compound; space group; case; functional; result
SrCu(SO4)2; P-1; 300 K; r2SCAN meta-GGA; "cubic forces at classical thermal displacements percent of harmonic 14; four phonon percent of heat carrying phonons scattering 17; tunnelling percent of conductivity 19"
2H-MoS2; P63/mmc; at 600 K; r2SCAN+rVV10; "cubic forces at classical thermal displacements percent of harmonic 16; four phonon percent of heat carrying phonons scattering 4; tunnelling percent of conductivity 0.00"
Y4O4S3; Amm2; 300 K; r2SCAN meta-GGA; "cubic forces at classical thermal displacements percent of harmonic 15; four phonon percent of heat carrying phonons scattering 6; tunnelling percent of conductivity 4"
Na2TiF6; P321; at 300 K; r2SCAN meta-GGA; "cubic forces at classical thermal displacements percent of harmonic 21; four phonon percent of heat carrying phonons scattering 24; tunnelling percent of conductivity 44"
gallium aluminum nitride GaAl2N3; Cc; 600 K; r2SCAN meta-GGA; "cubic forces at classical thermal displacements percent of harmonic 18; four phonon percent of heat carrying phonons scattering 4"
indium vanadium oxide InV2O6; P-1; 300 K; r2SCAN+U; "cubic forces at classical thermal displacements percent of harmonic 15; four phonon percent of heat carrying phonons scattering 6; tunnelling percent of conductivity 13"
scandium indium sulfide Sc3InS6; R3; 600 K; r2SCAN meta-GGA; "cubic forces at classical thermal displacements percent of harmonic 27; four phonon percent of heat carrying phonons scattering 12; tunnelling percent of conductivity 27"
nickel manganese oxide NiMn4O8; C2/m; 600 K; r2SCAN+U; "cubic forces at classical thermal displacements percent of harmonic 19; four phonon percent of heat carrying phonons scattering 11; tunnelling percent of conductivity 9"
Zr3AlC2 MAX phase; -; 600 K; r2SCAN meta-GGA; "cubic forces at classical thermal displacements percent of harmonic 18; four phonon percent of heat carrying phonons scattering 12; tunnelling percent of conductivity 5"
WFeSi; F-43m; at 300 K; r2SCAN meta-GGA; "cubic forces at classical thermal displacements percent of harmonic 9; four phonon percent of heat carrying phonons scattering 1; tunnelling percent of conductivity 0.00"
manganese vanadium selenide Mn2VSe4; C2/m; 600 K; r2SCAN meta-GGA; "cubic forces at classical thermal displacements percent of harmonic 30; four phonon percent of heat carrying phonons scattering 14; tunnelling percent of conductivity 19"
thulium platinum antimonide TmPtSb; F-43m; 300 K; r2SCAN meta-GGA; "cubic forces at classical thermal displacements percent of harmonic 16; four phonon percent of heat carrying phonons scattering 9; tunnelling percent of conductivity 1"
elpasolite Rb2NaAlF6; Fm-3m; at 300 K; r2SCAN meta-GGA; "cubic forces at classical thermal displacements percent of harmonic 19; four phonon percent of heat carrying phonons scattering 17; tunnelling percent of conductivity 6"
sodium rhenium oxide Na5ReO6; C2/m; 300 K; r2SCAN meta-GGA; "cubic forces at classical thermal displacements percent of harmonic 21; four phonon percent of heat carrying phonons scattering 20; tunnelling percent of conductivity 11"
barium yttrium gallium telluride Ba2YGaTe5; Cmc2_1; 300 K; r2SCAN+rVV10; "cubic forces at classical thermal displacements percent of harmonic 22; four phonon percent of heat carrying phonons scattering 8; tunnelling percent of conductivity 8"
Fe3Ga4; C2/m; at 600 K; r2SCAN meta-GGA; "cubic forces at classical thermal displacements percent of harmonic 25; four phonon percent of heat carrying phonons scattering 13; tunnelling percent of conductivity 40"